First-principles data

SrNi4O8(0001) surface (R-3m, rhombohedral); r²SCAN+U; H adsorption energy at an anion site -1.42 eV